Formula; Space group; Theory; Result
CdHgS2; Pna2_1; MACE-MPA-0 (machine-learned potential); "volume of the conventional unit cell 427.4 Å³; number of formula units Z 4"
C2CrMo3N2; P-6m2; PET-OMAD-S (machine-learned potential); volume of the conventional unit cell (8 atoms) 76.34 Å³